DFT results

anticotunnite Li<sub>2</sub>S by r2SCAN → phonon free energy F<sub>ph</sub>(50 K) 52 meV per atom, phonon free energy F<sub>ph</sub>(100 K) 51 meV per atom, phonon free energy F<sub>ph</sub>(200 K) 41 meV per atom, phonon free energy F<sub>ph</sub>(298 K) 23 meV per atom, phonon free energy F<sub>ph</sub>(600 K) -73 meV per atom, phonon free energy F<sub>ph</sub>(1000 K) -258 meV per atom
tetragonal PdCuGa<sub>2</sub> (P4/mmm) by HSE06 → density of states within about 0.2 eV of the Fermi energy 0.172 states/eV per atom, ⟨v<sub>F</sub>⟩ 13.54 10⁵ m/s, VRH shear modulus G 21.21 GPa, isotropic Young's modulus in the Voigt–Reuss–Hill (VRH) scheme 60.20 GPa, single-crystal elastic constant C11 174.5 GPa, single-crystal elastic constant C12 74.00 GPa
monoclinic Ca<sub>2</sub>Co<sub>2</sub>Sn<sub>2</sub>C (C2/m) by r2SCAN → Bader partial charge averaged over Ca sites 1.41 e, Bader partial charge averaged over Co sites -0.27 e, Bader partial charge averaged over Sn sites -0.57 e, Bader partial charge averaged over C sites -1.14 e
hexagonal Hf<sub>4</sub>InC<sub>2</sub>P (P-6m2) by r2SCAN → electronic density of states N(E<sub>F</sub>) with SO coupling 0.36 per eV per atom